Simulation summary

Compound  Symmetry  Functional  Remark  Stiffness coefficient c46 [GPa]
CoO5SrTe  C2/c  r2SCAN+U  elastically unstable  47.8